First-principles data

Crystal & Symmetry & Functional & Bulk modulus [GPa] \\
\hline
tetragonal MgGa₂S₄ & No. 82 & r2SCAN meta-GGA & 44 \\